PBE gives CuCaF₄ [I4/mcm] a conventional cell volume (Z = 4) of 314.4 Å³. r²SCAN gives Sn₃PdSr₃ [C2/m] a unit cell volume of 856.5 Å³ and a number of formula units Z of 4.